Computed values

tetragonal CoRuIr2 (#139) / r²SCAN / nearest neighbours (Co–Ru) 2.66 Å / nearest neighbours (Ir–Ir) 2.66 Å